First-principles data

At the r2SCAN level, LiMg2ReN4 (space group Pmn21) (at 300 K) shows a median mean free path of heat-carrying phonons of 68 nm, a v_median of heat-carrying phonons of 3.1 km/s and a median relaxation time of heat-carrying phonons of 22 ps.
At the r2SCAN level, GaCrS3 (space group Pnma, orthorhombic) (600 K) shows a median mean free path of heat-carrying phonons of 52 nm, a v_median of heat-carrying phonons of 2.5 km/s and a median relaxation time of heat-carrying phonons of 20 ps.
According to r2SCAN+U, Ni2FePdO6 (space group R3, rhombohedral) (600 K) has a median mean free path of heat-carrying phonons of 25 nm, a v_median of heat-carrying phonons of 3.5 km/s and a median relaxation time of heat-carrying phonons of 6.4 ps.
According to r2SCAN+rVV10, Sr3BiAs (space group Pmmn, orthorhombic) (300 K) has a median mean free path of heat-carrying phonons of 3.4 nm, a v_median of heat-carrying phonons of 1.3 km/s and a median relaxation time of heat-carrying phonons of 3.1 ps.
According to r2SCAN, Ba3Rh2MoO9 (space group P6_3/mmc, hexagonal) (300 K) has a median mean free path of heat-carrying phonons of 23 nm, a v_median of heat-carrying phonons of 2.6 km/s and a median relaxation time of heat-carrying phonons of 8.3 ps.
At the r2SCAN level, NiPd3S4 (space group P4_2/m, tetragonal) (600 K) shows a median mean free path of heat-carrying phonons of 68 nm, a v_median of heat-carrying phonons of 2.6 km/s and a median relaxation time of heat-carrying phonons of 24 ps.
According to r2SCAN, Mg3MnN4 (space group Pmn2_1, orthorhombic) (300 K) has a median mean free path of heat-carrying phonons of 80 nm, a v_median of heat-carrying phonons of 4.0 km/s and a median relaxation time of heat-carrying phonons of 18 ps.
At the r2SCAN level, Ag2GaBO4 (space group I-4) (at 300 K) shows a median mean free path of heat-carrying phonons of 4.0 nm, a v_median of heat-carrying phonons of 1.9 km/s and a median relaxation time of heat-carrying phonons of 2.8 ps.
According to r2SCAN, CdZnO2 (space group Pmn21) (at 300 K) has a median mean free path of heat-carrying phonons of 33 nm, a v_median of heat-carrying phonons of 2.2 km/s and a median relaxation time of heat-carrying phonons of 16 ps.
At the r2SCAN level, Tm2Cu(SO4)2(TeO3)2 (space group P-1) (at 600 K) shows a median mean free path of heat-carrying phonons of 7.4 nm, a v_median of heat-carrying phonons of 2.3 km/s and a median relaxation time of heat-carrying phonons of 3.0 ps.
According to r2SCAN+U, Al2CrO5 (space group C2/c) (at 300 K) has a median mean free path of heat-carrying phonons of 46 nm, a v_median of heat-carrying phonons of 5.1 km/s and a median relaxation time of heat-carrying phonons of 7.5 ps.
According to r2SCAN+rVV10, Gd2TeS2 (space group P-3m1) (at 600 K) has a median mean free path of heat-carrying phonons of 11 nm, a v_median of heat-carrying phonons of 1.9 km/s and a median relaxation time of heat-carrying phonons of 5.9 ps.
According to r2SCAN, o-Ni4B3 (600 K) has a median mean free path of heat-carrying phonons of 14 nm, a v_median of heat-carrying phonons of 3.5 km/s and a median relaxation time of heat-carrying phonons of 3.8 ps.
According to r2SCAN, D022 VPd3 (space group I4/mmm) (at 600 K) has a median mean free path of heat-carrying phonons of 5.7 nm, a v_median of heat-carrying phonons of 2.3 km/s and a median relaxation time of heat-carrying phonons of 2.4 ps.
At the r2SCAN level, L12 Cu3Ag (600 K) shows a median mean free path of heat-carrying phonons of 3.0 nm, a v_median of heat-carrying phonons of 2.4 km/s and a median relaxation time of heat-carrying phonons of 1.1 ps.
According to r2SCAN+rVV10, Rb2MgTe2 (space group Ibam, orthorhombic) (300 K) has a median mean free path of heat-carrying phonons of 12 nm, a v_median of heat-carrying phonons of 1.3 km/s and a median relaxation time of heat-carrying phonons of 7.3 ps.
According to r2SCAN, Cu2ZnSiSeS3 (space group Cm, monoclinic) (600 K) has a median mean free path of heat-carrying phonons of 69 nm, a v_median of heat-carrying phonons of 2.8 km/s and a median relaxation time of heat-carrying phonons of 25 ps.
At the r2SCAN level, CaPt(BO3)2 (space group R-3) (at 300 K) shows a median mean free path of heat-carrying phonons of 63 nm, a v_median of heat-carrying phonons of 3.3 km/s and a median relaxation time of heat-carrying phonons of 16 ps.
At the r2SCAN+U level, Bi2MnF12 (space group P1, triclinic) (300 K) shows a median mean free path of heat-carrying phonons of 7.9 nm, a v_median of heat-carrying phonons of 1.7 km/s and a median relaxation time of heat-carrying phonons of 4.0 ps.
According to r2SCAN+U, LaNiO2 (space group P4/mmm, tetragonal) (300 K) has a median mean free path of heat-carrying phonons of 6.9 nm, a v_median of heat-carrying phonons of 3.1 km/s and a median relaxation time of heat-carrying phonons of 3.2 ps.
At the r2SCAN+U level, Ba2YCr3O7 (space group Pmmm, orthorhombic) (600 K) shows a median mean free path of heat-carrying phonons of 6.0 nm, a v_median of heat-carrying phonons of 3.1 km/s and a median relaxation time of heat-carrying phonons of 2.9 ps.
At the r2SCAN+rVV10 level, potassium lanthanum sulfide (KLaS2) (space group R-3m, rhombohedral) (600 K) shows a median mean free path of heat-carrying phonons of 10 nm, a v_median of heat-carrying phonons of 2.3 km/s and a median relaxation time of heat-carrying phonons of 4.3 ps.
According to r2SCAN, ZnGa4As4S (space group R3m, rhombohedral) (300 K) has a median mean free path of heat-carrying phonons of 190 nm, a v_median of heat-carrying phonons of 2.6 km/s and a median relaxation time of heat-carrying phonons of 75 ps.
At the r2SCAN+rVV10 level, RhOF (space group Pmmn) (at 600 K) shows a median mean free path of heat-carrying phonons of 36 nm, a v_median of heat-carrying phonons of 3.6 km/s and a median relaxation time of heat-carrying phonons of 8.2 ps.